DFT results

bismuth vanadate (P4/nbm, #125); DFT-PBEsol; volume of the unit cell 149.6 Å³; number of atoms in the cell 12; volume per atom 12.47 Å³
La2Ni3Ga (P63/mmc); DFT-r2SCAN; volume of the unit cell 243.0 Å³; number of formula units Z 2
NiCuAl₃ (P3m1, #156); EAM (force field); volume of the unit cell 79.31 Å³; number of formula units Z 1; volume per atom 15.86 Å³
Ru₈Ge (I4/mmm, #139); PET-OMat-S (machine-learned potential); volume of the unit cell 251.3 Å³; number of formula units Z 2; volume per atom 13.96 Å³